First-principles data

DFT-HSE06 predicts that Tl4PaSe4 (#12) has a calculated band gap of 1.78 eV.

SCAN+rVV10 gives cobalt dinitride (CoN2) (#14) (constrained to the IrN2 lattice) a DOS within ~0.4 eV of E_F of 0.217 states/eV per atom, an electron spin polarization in an energy window around E_F of -30.70 % and a maximum site-projected spin moment of 1.554 Bohr magnetons.